Simulation summary

Crystal, Symmetry, Theory, Result, experiment
Hf-Zr-Mn-Al compound HfZr2Mn8Al, Cm, r2SCAN, modulus of rigidity (G) 70 GPa; Young's modulus 161 GPa, -
rutile-type cobalt(II) fluoride, -, r²SCAN+U, modulus of rigidity (G) 31 GPa; Young's modulus 86 GPa, "shear modulus 39.22 GPa (rutile, 298 K, Hill average from single-crystal elastic constants, resonance)"
CsH2AsO4, Fdd2, r²SCAN+rVV10, modulus of rigidity (G) 9 GPa; Young's modulus 25 GPa, -
Sc-Au-Zn compound Sc5AuZn4, P4/mmm, r2SCAN, modulus of rigidity (G) 50.7 GPa; Young's modulus 128 GPa; Poisson ratio (ν) 0.26; calculated density 6.09 g/cc; hydrostatic bulk modulus 87.7 GPa; Ranganathan–Ostoja-Starzewski anisotropy index 0.94, -
Zr2WSi2 (zirconium tungsten silicide), P4/mbm, r2SCAN, modulus of rigidity (G) 117 GPa; Young's modulus 289 GPa; Poisson ratio (ν) 0.23; calculated density 8.24 g/cc; hydrostatic bulk modulus 179 GPa; Ranganathan–Ostoja-Starzewski anisotropy index 0.25, -
GdMoO5 (gadolinium molybdenum oxide), P21/c, r2SCAN, modulus of rigidity (G) 29 GPa; Young's modulus 77 GPa, -
Ta3PtGa2C (tantalum platinum gallium carbide), Fd-3m, r2SCAN, modulus of rigidity (G) 134 GPa; Young's modulus 336 GPa, -
W-Pd-Pt compound W2Pd3Pt, Pmm2, r2SCAN, modulus of rigidity (G) 124 GPa; Young's modulus 323 GPa; Poisson ratio (ν) 0.30; calculated density 16.4 g/cc; hydrostatic bulk modulus 275 GPa; Ranganathan–Ostoja-Starzewski anisotropy index 0.71, -